Computed values

YRhGa (Pnma) by DFT-PBEsol → cell volume V (12 atoms) 220.6 Å³, volume per atom 18.38 Å³